Computed values

chalcopyrite AgAlSe2 (space group I-42d)
functional: TASK
calculated difference between the minimum direct gap and the fundamental gap with the TASK functional: 0.00 eV